tetragonal ScMgZr₂N in P4/mmm / r²SCAN / wavelength (dip in reflectance): 620 nm / reflectance (dip in reflectance): 46 %
hexagonal Tl₃BO₃ in P6₃/m, calculated at 300 K / r²SCAN / lattice thermal conductivity within one 100 nm grain (a): 0.66 W/(m K) / lattice thermal conductivity within one 100 nm grain (b): 0.66 W/(m K)
monoclinic RhPt₅ in C2/m / PET-MAD-S 1.6 (machine-learned potential) / volume: 15.1 Å³ per atom
Ag2MgSnTe4 in I-4, electrons / HSE06 + spin-orbit coupling / Seebeck coefficient at 300 K (doping 1e+18 per cm³): -275 μV/K / Seebeck coefficient at 300 K (doping 1e+19 per cm³): -154 μV/K / Seebeck coefficient at 300 K (doping 1e+20 per cm³): -74 μV/K / Seebeck coefficient at 300 K (doping 1e+21 per cm³): -26 μV/K
pseudowollastonite-type SrSiO₃, (001) plane strained biaxially by +3.6% / r²SCAN / static permittivity: 7.8 [measured: unstrained SrSiO3 (C2/c): static permittivity = 7 (approximate value)]
tetragonal Sr₂AuZn₃Ge₄ in P4̄m2 / r²SCAN / unscreened plasma energy of free electrons: 4.26 eV / least unscreened plasma energy over polarisations: 3.41 eV / lowest plasmon: 13.48 eV / sunlight absorbed by an opaque piece: 41 % / daylight through a 10 nm film: 27 % / width of hyperbolic range: 0.31 eV
orthorhombic La₃ScSb₂ in Immm / r²SCAN+rVV10 / colour CIELAB (L*): 68 / colour CIELAB (a*): -1 / colour CIELAB (b*): -1 / colour CIELAB (C*): 1
tetragonal Rb₂VBr₄ in I4/mmm / r²SCAN+U+rVV10 / electron mass (in the ab plane): 0.99 m_e
trigonal CrAlGe in P3₂12 / r²SCAN / log moment slope with log volume: 1.87 / hydrostatic bulk modulus: 79.6 GPa
tetragonal SiS₂ in I4̄2d, (001) plane strained biaxially by +1.6% / G0W0+BSE / binding energy of the lowest direct exciton: 0.317 eV / energy of the lowest bright exciton: 4.652 eV / refractive index at 589 nm with excitons: 2.378
triclinic Sr₃Ga₄O₉ in P1̄, p-type conduction / HSE06 + spin-orbit coupling (remark: The holes are so heavy that they may hop rather than move in bands, which the calculation assumes) / Seebeck coefficient at 900 K (doping 1e+18 per cm³): 831 μV/K / Seebeck coefficient at 900 K (doping 1e+19 per cm³): 633 μV/K / Seebeck coefficient at 900 K (doping 1e+20 per cm³): 435 μV/K / Seebeck coefficient at 900 K (doping 1e+21 per cm³): 240 μV/K
tetragonal BiAlSeCl₄ in I4̄ / r²SCAN+rVV10 / energy of formation: -1.41 eV per atom
LaIn5Al in P4/mmm / r²SCAN / interband ε2 (0.5 eV): 98 / interband ε2 (0.75 eV): 58 / interband ε2 (1 eV): 50 / interband ε2 (1.25 eV): 32 / interband ε2 (1.5 eV): 25 / interband ε2 (2 eV): 16
Na2MnUSe4 in P2/m / r²SCAN / magnetisation: 0.42 T
orthorhombic Hf₄TiW in Amm2 / r²SCAN+SOC / volume: 20.3 Å³ per atom
orthorhombic ZnScRhO₄ in Imma / r²SCAN / electron mass (along b): 0.53 m_e / electron mass (along c): 0.65 m_e / electron mass (along a): 0.70 m_e
monoclinic TiGeO₄(1 1 0) slab in C2/m, 3.5 Å slab / HISS / surface electron affinity: 4.08 eV
Zr3RuGa3Ge2 in P-62m / r²SCAN / permittivity at 633 nm (ε1): 5.8 / permittivity at 633 nm (ε2): 22
monoclinic HfS₂ in P2₁/c / r²SCAN / mean distance from the S site to its first shell of neighbours: 2.603 Å
hexagonal NaSrAs in P6̄2m / r²SCAN+rVV10 / nearest neighbours (Na–As): 2.96 Å / nearest neighbours (Sr–As): 3.24 Å
monoclinic ZnGaAlTe₂Se₂ in C2 / r²SCAN+rVV10 shifted to the HSE06 gap / refractive index at 589 nm (perpendicular to the ab plane): 2.90 / refractive index at 589 nm (along b): 2.90 / refractive index at 589 nm (along a): 3.08
hexagonal TmMgAu(112̄1) slab in P6̄2m / RPBE (remark: on the TmAu side of (11−21), next to Tm) / barrier to splitting gaseous H2 in RPBE: 0.153 eV / transition-state energy for splitting H2 in RPBE: 0.15 eV
tetragonal Cu₂BeO₃ in I4̄m2 / r²SCAN+U / density: 5.43 g/cm³ / energy above competing phases: 27 meV/atom
tetragonal NbV₃O₁₀ in P4̄m2 / r²SCAN + spin-orbit coupling / undoped Seebeck coefficient (a, 900 K): -394 μV/K / undoped Seebeck coefficient (c, 900 K): 960 μV/K
ZrPtSi2 in Cmcm / r²SCAN / resistivity times mean free path along worst axis: 42.0 ×10⁻¹⁶ Ω m²
Co (0001) [P6₃/mmc] deposited on CdZnTe₂ (100) [P4̄m2] [zincblende (110)] / r²SCAN+rVV10 (remark: this method failed a lab check: work of separation) / work of separation: 1.42 J/m²
tetragonal LaIrAsO in P4/nmm / r²SCAN / plasma frequency: 3.21 eV / rms Fermi velocity: 5.05 ×10⁵ m/s / resistivity times mean free path: 24.2 ×10⁻¹⁶ Ω m² / lowest plasma frequency: 0.71 eV / highest plasma frequency: 3.91 eV / resistivity times mean free path along best axis: 16.5 ×10⁻¹⁶ Ω m²
rhombohedral Sr₃CaMnO₆(011̄2) slab in R3̄c, outermost layer a half layer of SrCa, subsurface O / r²SCAN+U / empty surface states below conduction bottom: 1.00 eV / tensile surface stress averaged over directions: 0.7 N/m
triclinic Cu₂MnTiO₆ in P1̄ / r²SCAN+U / energy of formation: -1.84 eV per atom
tetragonal AgNiTe in P4/nmm / r²SCAN / interband ε2 (3 eV): 13 / interband ε2 (5 eV): 12
orthorhombic ZnGaAlO₄ in Imma / the study of doping limits (r²SCAN, against HSE06's band edges) / n-type doping limit below the conduction-band bottom: 0.24 eV / p-type doping limit above the valence-band top: 2.04 eV
hexagonal ordered W₀.₅Mo₀.₅TeSe in P6̄m2, carriers: holes / a thermal average over PBEsol's bands (fitted to HSE06's, with spin-orbit coupling) / holes' conductivity mass on HSE06's bands: 1.141 mₑ